Q: What does r²SCAN give for the Sr-Pd-In compound SrPd₂In in Pmmn, No. 59?
A: The bulk modulus is 51 GPa.

Q: What does HSE06+SOC give for p-type conduction in barium arsenate in R3̄m, No. 166?
A: The Seebeck coefficient S at T = 900 K and doping concentration 1e+18 cm⁻³ is 848 μV K⁻¹, the Seebeck coefficient S at T = 900 K and doping concentration 1e+19 cm⁻³ is 650 μV K⁻¹, the Seebeck coefficient S at T = 900 K and doping concentration 1e+20 cm⁻³ is 452 μV K⁻¹ and the Seebeck coefficient S at T = 900 K and doping concentration 1e+21 cm⁻³ is 255 μV K⁻¹.